Computed values

1. La₂Pd₃Au [#69]: r2SCAN meta-GGA Fermi-level density of states 0.48 per eV per atom
2. Mg6AuGa2 [P-62m]: r2SCAN meta-GGA Fermi-level density of states 0.35 per eV per atom